Computed values

At the r²SCAN+SOC level, a neutral C interstitial (C_{i}) in Nb2VSi2 [P4/mbm] (30-atom supercell, referenced to the pure elements) shows a formation energy E_f of 0.05 eV.
At the HSE06 level, LaBi4AgS8 [R3m] shows a ΔHf of -0.68 eV atom⁻¹.
At the r2SCAN level, the Hf4ZrC4 (101) surface [C2/m] shows an electron work function of 3.35 eV.
At the r²SCAN+rVV10 level, AuIn2Te [R-3m] shows a DOS at EF of 0.37 per eV per atom.